{"compound": "LiTi6Nb3O20", "space_group": "Cmm2", "method": "r2SCAN meta-GGA", "conventional cell volume (60 atoms) [Å³]": 648.6}
{"compound": "Mo2RhAl", "space_group": "P4/mmm", "method": "r2SCAN meta-GGA", "cell volume V [Å³]": 59.08, "number of formula units Z": 1}
{"compound": "MgPb2NSb", "space_group": "P4/mmm, tetragonal", "method": "OFR2", "cell volume V [Å³]": 112.6, "number of formula units Z": 1, "volume per atom [Å³]": 22.52}
{"compound": "ordered Hf0.5Zr0.5Se2", "space_group": "R-3m, rhombohedral", "method": "DFT (PBEsol)", "volume of the conventional unit cell (hexagonal axes, 18 atoms) [Å³]": 379.0}
{"compound": "Sc4Se3S", "space_group": "Pm-3m", "method": "r2SCAN meta-GGA", "conventional cell volume [Å³]": 157.9, "number of formula units Z": 1}
{"compound": "MgTiSc2N", "space_group": "P4/mmm, tetragonal", "method": "r2SCAN+D3(BJ)", "cell volume V [Å³]": 83.52, "number of atoms in the cell": 5, "volume per atom [Å³]": 16.70}
{"compound": "Lu2Y2La2O9", "space_group": "P3m1, trigonal", "method": "DFT (PBE)", "cell volume V (15 atoms) [Å³]": 217.0}
{"compound": "Cu2Sr2SiGe3", "space_group": "Pm, monoclinic", "method": "PET-MAD-S 1.6 (machine-learned potential)", "unit-cell volume (8 atoms) [Å³]": 162.1}
{"compound": "Fe5Se6", "space_group": "Pmm2, orthorhombic", "method": "r2SCAN meta-GGA", "unit cell volume [Å³]": 257.4, "number of atoms in the cell": 11}
{"compound": "In3AsS2", "space_group": "C2/m, monoclinic", "method": "r2SCAN meta-GGA", "cell volume (12 atoms) [Å³]": 269.7}
{"compound": "GaAlIn2Sb4", "space_group": "Cm", "method": "AM05", "unit cell volume [Å³]": 516.4, "number of atoms in the cell": 16}
{"compound": "Cu2HfLa", "space_group": "P4/mmm, tetragonal", "method": "r2SCAN meta-GGA", "cell volume V [Å³]": 80.14, "number of atoms in the cell": 4}
{"compound": "Pt2AgNi", "space_group": "P4/mmm, tetragonal", "method": "MACE-MPA-0 (machine-learned potential)", "cell volume (4 atoms) [Å³]": 59.86, "volume per atom [Å³]": 14.96}
{"compound": "AuAg2TeSe3Br", "space_group": "Cm, monoclinic", "method": "PET-OMat-S (machine-learned potential)", "unit cell volume [Å³]": 467.5, "number of formula units Z": 2}
{"compound": "SnSiO4", "space_group": "P2", "method": "DFT (PBE)", "volume of the conventional unit cell [Å³]": 264.2, "number of formula units Z": 3}
{"compound": "V5Nb", "space_group": "P-3m1, trigonal", "method": "PET-OMat-S (machine-learned potential)", "unit-cell volume [Å³]": 85.82, "number of formula units Z": 1, "volume per atom [Å³]": 14.30}
{"compound": "Pd3Ca2Si", "space_group": "R-3m, rhombohedral", "method": "SCAN", "unit cell volume (hexagonal axes) [Å³]": 322.4, "number of formula units Z": 3}
{"compound": "Nb2SiO5", "space_group": "Fdd2", "method": "r2SCAN meta-GGA", "unit cell volume (Z = 8) [Å³]": 823.0}
{"compound": "TiHf3N", "space_group": "Pm-3m, cubic", "method": "rSCAN", "unit cell volume [Å³]": 86.72, "number of atoms in the cell": 5}
{"compound": "Hg3Se2", "space_group": "R-3m, rhombohedral", "method": "r2SCAN+rVV10", "cell volume (hexagonal axes, Z = 3) [Å³]": 386.4}
{"compound": "Cu2ScLa", "space_group": "Fm-3m, cubic", "method": "DFT-LDA", "unit cell volume [Å³]": 314.8, "number of formula units Z": 4, "volume per atom [Å³]": 19.67}
{"compound": "RbAuI3", "space_group": "C2/m", "method": "HSEsol", "conventional cell volume [Å³]": 806.4, "number of formula units Z": 4}
{"compound": "HfTi6N7", "space_group": "C2/m", "method": "GFN1-xTB (tight binding)", "volume of the conventional unit cell [Å³]": 259.3, "number of formula units Z": 2}
{"compound": "AuMo4GeC2", "space_group": "P-6m2, hexagonal", "method": "DFT-LDA", "unit cell volume (8 atoms) [Å³]": 105.4}